Computed values

Calculations on InAlAs2 (Pna21) (light: sun, lifetime: 1, gap: HSE06, bands: semilocal) with a photovoltaic cell's simulation (drift-diffusion, with HSE06's gap and AMSET on r2SCAN's bands) yield a PCE under solar illumination of 19.0 %, a PV cell open circuit voltage under solar irradiation of 0.88 V, a short-circuit current density Jsc normalized to solar irradiance of 269 mA/W and a FF under sunlight of 80 %. Calculations on orthorhombic CdAl2SnAs4 (No. 31) with a photovoltaic cell's simulation (drift-diffusion, with HSE06's gap and AMSET on r2SCAN's bands) yield a PCE under solar illumination of 17.7 %, a FF under sunlight of 79 %, a short-circuit current density Jsc normalized to solar irradiance of 287 mA/W and a PV cell open circuit voltage under solar irradiation of 0.78 V.